Ba3Mg2 (P-3m1, #164) by r2SCAN => wavelength at the reflectance minimum 630 nm, R_min at the reflectivity dip 41 %
Y2Ir12P7 (P-3) by r2SCAN => wavelength at the reflectance minimum 630 nm, R_min at the reflectivity dip 44 %